Simulation summary

Crystal & Space group & Functional & Result & measured \\
\hline
BaGeS3 & P21/c & r²SCAN+rVV10 & energy above the convex hull 0.0 meV atom⁻¹; cohesive energy 4.45 eV per atom; mass per unit volume 3.84 g cm⁻³ & BaGeS3 (orthorhombic): density 3.8 g/cm³ \\
Cr2UVO8 & Cmmm & r²SCAN+U & energy above the convex hull 66 meV atom⁻¹; mass per unit volume 6.58 g cm⁻³ & - \\